- PtS6TaW [Cm, monoclinic]: r2SCAN+D3(BJ) mean atomic volume 19.1 Å3/atom
- Ruddlesden–Popper O7Sr3Ti2, Nb_Ti center: DD-RSH-CAM photoluminescence linewidth at 300 K for recombination of a valence-band hole with the defect in charge state 0 0.62 eV
- Ba2O [P4/nmm], (100) surface, 7.6 Å film: r2SCAN+SOC workfunction 2.08 eV
- BLi2NaO8P2 [P-1, triclinic], electron carriers: r2SCAN+SOC maximum power factor per unit relaxation time (PF/τ) at 300 K 3.2 ×10¹⁰ W/(m K² s), maximum power factor per unit relaxation time (PF/τ) at 600 K 8.8 ×10¹⁰ W/(m K² s), maximum power factor per unit relaxation time (PF/τ) at 900 K 16 ×10¹⁰ W/(m K² s)
- AlF6Ga [R-3, rhombohedral]: DFT-r2SCAN (remark: without LO-TO splitting) highest phonon wavenumber at q = 0 (without LO–TO splitting) 681 cm^-1
- SiO2 [Pna21]: rigid-ion Morse (force field) (remark: doubtful) lowest optical phonon frequency at Γ (imaginary shown as negative) -43.74 cm^-1
- LaCu6Ga6 [Immm]: DFT-r2SCAN zz component of the La electric-field-gradient tensor in its principal axis system -4.96 ×10²¹ V/m², electric field gradient asymmetry η at the lanthanum nucleus 0.66, La quadrupolar coupling magnitude 24.7 MHz, frequency of the uppermost La NQR line 5.05 MHz
- InLa15Y4 [P4/mmm, tetragonal]: DFT-r2SCAN first-neighbor distance r(La–In) 3.64 Å, nearest-neighbour La–La distance 3.64 Å, first-neighbor distance r(La–Y) 3.69 Å
- V4W5 [C2/m, monoclinic]: DFT-r2SCAN electron occupation of the 3d subshell per vanadium atom 3.9, vanadium 3d band centre (filled states only, Fermi level at zero) -1.58 eV, electron occupation of the 5d subshell per tungsten atom 5.0, tungsten 5d band centre (filled states only, Fermi level at zero) -2.37 eV
- As4Ba2Ga2Sr [C2/m, monoclinic], at 600 K: r2SCAN+rVV10 single-grain lattice thermal conductivity κ_l (a axis, 100 nm grain) 0.68 W/(m K), b-axis κ_ph within one 100 nm crystallite 1.2 W/(m K), phonon thermal conductivity in the c direction inside one 100 nm grain 0.56 W/(m K)
- La2Rh2Zn15 [R-3m, rhombohedral]: DFT-r2SCAN (remark: metallic, and in good metals electrons carry most of the heat) B/G 2.09, longitudinal elastic wave velocity (v_l) 4.39 km/s, transverse sound velocity 2.38 km/s, Debye-averaged speed of sound 2.65 km/s, θ_Debye 312 K, theoretical minimum κ_L 0.80 W/(m K)
- cubic GaSb (100)/zinc-blende ZnTe (100) interface, fit 2: r2SCAN+rVV10 with dielectric-dependent hybrid r2SCAN band edges band offset VBM(GaSb) − VBM(ZnTe) 0.63 eV [experiment: the interface of GaSb with ZnTe: valence band offset 0.34 eV (in size, crystalline ZnTe on GaSb(110), photoemission)]
- Hf2Se7Te3Zr3 [P1, triclinic], P_Se center (site 4 of 7), 1 in 14: DFT-r2SCAN DOS within ~0.4 eV of E_F 0.148 states/eV per atom
- AlCaMgSr [F-43m, cubic]: DFT-r2SCAN Sr 4d partial density of states at the Fermi level per eV per Sr atom 0.58, Ca 3d partial density of states at the Fermi level per eV per Ca atom 0.48, Al 3p partial density of states at the Fermi level per eV per Al atom 0.78
- Sr3Ga2SnSi [Imm2], +2.25% shear strain between [001] and [100]: DFT-r2SCAN lowest optical phonon frequency at Γ (imaginary shown as negative) 58.83 cm^-1
- CdMgS2 [R-3m, rhombohedral]: DFT-r2SCAN mean atomic volume 18.9 Å3/atom